Calculations on BaB2PbO6 (R-3) (+3% biaxial strain in the (10-10) plane) with r2SCAN yield an energy relative to the unstrained cell of 10.63 meV/atom and a mean in-plane stress, positive in tension of 4.059 GPa.
With r2SCAN, we obtain for MgCdSe2 (No. 115) (+1.5% biaxial strain parallel to (100), zero out-of-plane strain) an energy relative to the unstrained cell of 4.302 meV/atom and a mean in-plane stress, positive in tension of 1.617 GPa.
With SevenNet-0 (machine-learned potential), we obtain for cotunnite HfO2 (No. 62) (+1.5% (001) biaxial strain) an energy relative to the unstrained cell of 4.973 meV/atom and a mean in-plane stress, positive in tension of 5.133 GPa.
With PET-OMat-S (machine-learned potential), we obtain for 4H-Ag (P63/mmc) (+3% shear strain between [1-100] and [11-20]) an energy relative to the unstrained cell of 1.185 meV/atom and a shear stress of 0.632 GPa.
Calculations on Ba3Mg2Cu2Bi4 (P-3m1) (+2% biaxial strain in the (0001) plane) with vdW-DF2 yield an energy relative to the unstrained cell of 5.749 meV/atom and a mean in-plane stress, positive in tension of 1.308 GPa.
Calculations on ScGa2AlN4 (No. 115) (-3% (110) biaxial strain) with PBEsol yield an energy relative to the unstrained cell of 15.20 meV/atom and a mean in-plane stress, positive in tension of -6.917 GPa.
Calculations on Ti3TaNb2W3Al3 (No. 44) (+1% (001) biaxial strain) with PET-OMat-S+D3(BJ) (machine-learned potential) yield an energy relative to the unstrained cell of 1.464 meV/atom and a mean in-plane stress, positive in tension of 1.503 GPa.
Calculations on Na3H2At (No. 139) (-2% (001) biaxial strain) with PBEsol yield an energy relative to the unstrained cell of 3.167 meV/atom and a mean in-plane stress, positive in tension of -1.224 GPa.
Calculations on LiLa2CuO2S2 (P-4m2) (+0.8% biaxial strain in the (100) plane) with r2SCAN yield an energy relative to the unstrained cell of 1.097 meV/atom and a mean in-plane stress, positive in tension of 1.270 GPa.
Calculations on ZnTe (No. 136) (under +1.5% shear between [110] and [001]) with PET-OMat-S (machine-learned potential) yield an energy relative to the unstrained cell of 0.389 meV/atom and a shear stress of 0.271 GPa.
With MACE-MPA-0 (machine-learned potential), we obtain for Fe3Ge (Fm-3m) (+2.4% uniaxial strain along [111]) an energy relative to the unstrained cell of 5.804 meV/atom and a uniaxial stress, positive in tension of 6.289 GPa.
With LDA, we obtain for 2H-GaP (+1.5% (11-20) biaxial strain) an energy relative to the unstrained cell of 5.392 meV/atom and a mean in-plane stress, positive in tension of 2.869 GPa.